DFT results

orthorhombic Rb₂PtS₂(011)/hexagonal cadmium sulfide (101̄0) by r2SCAN+rVV10 with HSE06 band edges → VBM of Rb₂PtS₂ relative to CdS 1.81 eV, CBM of Rb₂PtS₂ relative to CdS 2.02 eV
cubic gallium arsenide (110)/tetragonal zinc tin phosphide (110) by r2SCAN+rVV10 (remark: not checked against measurements) → VBM of GaAs relative to ZnSnP₂ 0.26 eV, CBM of GaAs relative to ZnSnP₂ -0.10 eV; vs measured: the interface of GaAs with ZnSnP2: valence band offset 0.13 eV (GaAs's edge is the higher), conduction band offset 0.03 eV (GaAs's edge is the higher, staggered gaps)
C2/c BiVO4(010) on P-3m1 Ge2Sb2Te5(0001) by r2SCAN+rVV10 with HSE06 band edges → VBM of BiVO₄ relative to Ge₂Sb₂Te₅ -2.80 eV
orthorhombic copper cadmium germanium sulfide (010)/rhombohedral antimony telluride (0001) by r2SCAN+rVV10 with HSE06 band edges → VBM of Cu₂CdGeS₄ relative to Sb₂Te₃ -0.995 eV, CBM of Cu₂CdGeS₄ relative to Sb₂Te₃ 0.491 eV
monoclinic tantalum pentoxide (100)/cubic zinc sulfide (110) by r2SCAN+rVV10 with HSE06 band edges → VBM of Ta₂O₅ relative to ZnS -2.31 eV, CBM of Ta₂O₅ relative to ZnS -1.02 eV
cubic zinc sulfide (100)/tetragonal zinc germanium phosphide (100), fit 2 by r2SCAN+rVV10 (remark: not checked against measurements) → VBM of ZnS relative to ZnGeP₂ -0.62 eV, CBM of ZnS relative to ZnGeP₂ 0.69 eV
cubic cadmium telluride (100)/tetragonal gold(I) bromide (001) by r2SCAN+rVV10 with HSE06 band edges → VBM of CdTe relative to AuBr 0.67 eV, CBM of CdTe relative to AuBr -0.54 eV
P63/mmc YCuO2(10-10) on I-42d SiO2(110) by r2SCAN+rVV10 with HSE06 band edges → VBM of YCuO₂ relative to SiO₂ 2.92 eV, CBM of YCuO₂ relative to SiO₂ -0.98 eV
cubic lithium fluoride (100)/tetragonal magnesium silicon arsenide (001) by r2SCAN+rVV10 with HSE06 band edges → VBM of LiF relative to MgSiAs₂ -5.16 eV, CBM of LiF relative to MgSiAs₂ 4.93 eV
Pnma YF3(111) on P42/mnm SnO2(100) by r2SCAN+rVV10 with HSE06 band edges → VBM of YF₃ relative to SnO₂ -1.78 eV, CBM of YF₃ relative to SnO₂ 5.68 eV
cubic lithium selenide (110)/cubic gadolinium oxide (110) by r2SCAN+rVV10 with HSE06 band edges (remark: 4f levels left out) → VBM of Li₂Se relative to Gd₂O₃ 1.21 eV, CBM of Li₂Se relative to Gd₂O₃ -0.51 eV
orthorhombic iron diphosphide (010)/tetragonal copper indium sulfide (103) by r2SCAN+rVV10 with HSE06 band edges → VBM of FeP₂ relative to CuInS₂ -0.573 eV, CBM of FeP₂ relative to CuInS₂ -0.147 eV
tetragonal calcium tungstate (112)/hexagonal cadmium selenide (101̄0), fit 2 by r2SCAN+rVV10 with HSE06 band edges → VBM of CaWO₄ relative to CdSe -2.85 eV, CBM of CaWO₄ relative to CdSe 1.27 eV
hexagonal cadmium selenide (0001)A/rhombohedral GST124(0001), fit 2 by r2SCAN+rVV10 with HSE06 band edges → VBM of CdSe relative to GeSb₂Te₄ -0.560 eV, CBM of CdSe relative to GeSb₂Te₄ 0.670 eV
monoclinic tin niobate (100)/hexagonal InGaO₃(0001) by r2SCAN+rVV10 with HSE06 band edges → VBM of SnNb₂O₆ relative to InGaO₃ 2.06 eV, CBM of SnNb₂O₆ relative to InGaO₃ 1.24 eV
cubic calcium fluoride (111)/trigonal SrMg₂As₂(0001) by r2SCAN+rVV10 with HSE06 band edges → VBM of CaF₂ relative to SrMg₂As₂ -6.44 eV, CBM of CaF₂ relative to SrMg₂As₂ 1.20 eV
cubic lanthanum aluminate (110)/rhombohedral rubidium iodate (112̄0), fit 2 by r2SCAN+rVV10 with HSE06 band edges → VBM of LaAlO₃ relative to RbIO₃ 0.367 eV, CBM of LaAlO₃ relative to RbIO₃ 1.65 eV
trigonal hafnium disulfide (0001)/orthorhombic barium metasilicate (001) by r2SCAN+rVV10 with HSE06 band edges → VBM of HfS₂ relative to BaSiO₃ -0.13 eV, CBM of HfS₂ relative to BaSiO₃ -4.75 eV
orthorhombic germanium difluoride (100)/monoclinic barium orthotitanate (101̄) by r2SCAN+rVV10 with HSE06 band edges → VBM of GeF₂ relative to Ba₂TiO₄ -0.05 eV, CBM of GeF₂ relative to Ba₂TiO₄ -0.67 eV
rhombohedral NaHoS₂(101̄4)/cubic barium oxide (100) by r2SCAN+rVV10 with HSE06 band edges (remark: 4f levels left out) → VBM of NaHoS₂ relative to BaO 1.29 eV, CBM of NaHoS₂ relative to BaO 1.17 eV
cubic sodium iodide (100)/tetragonal silver aluminum telluride (110) by r2SCAN+rVV10 with HSE06 band edges → VBM of NaI relative to AgAlTe₂ -1.58 eV, CBM of NaI relative to AgAlTe₂ 0.928 eV
cubic copper(I) iodide (100)/cubic indium phosphide (100), fit 2 by r2SCAN+rVV10 (remark: not checked against measurements) → VBM of CuI relative to InP 1.20 eV, CBM of CuI relative to InP 1.68 eV
tetragonal silver zinc tin sulfide (001)/cubic boron phosphide (110) by r2SCAN+rVV10 with HSE06 band edges → VBM of Ag₂ZnSnS₄ relative to BP 0.482 eV, CBM of Ag₂ZnSnS₄ relative to BP -0.144 eV
tetragonal magnesium fluoride (101)/rhombohedral Sr₃P₂O₈(0001) by r2SCAN+rVV10 with HSE06 band edges → VBM of MgF₂ relative to Sr₃P₂O₈ -4.68 eV, CBM of MgF₂ relative to Sr₃P₂O₈ -2.59 eV